First-principles data

[r2SCAN with HSE06 band edges] Al1 C1 O1 Sc1 [P6_3mc], carbon-on-oxygen antisite defect (remark: further charges may be stable): emission width at 300 K (electron capture at charge -1) = 0.42 eV
[r2SCAN with HSE06 band edges] F1 O17 Pr5 Se3 Si2 [P-1], oxygen-on-fluorine antisite defect: emission width at 300 K (electron capture at charge 0) = 0.69 eV
[r2SCAN with HSE06 band edges] Be4Te3Se [P-4m2], V on Be's site, site 2g at 0 0.5 0.61: emission width at 300 K (electron capture at charge +1) = 0.30 eV
[r2SCAN with HSE06 band edges] magnesium cyanamide [R-3m], scandium incorporated on the magnesium sublattice (remark: further charges may be stable): emission width at 300 K (hole capture at charge -1) = 0.93 eV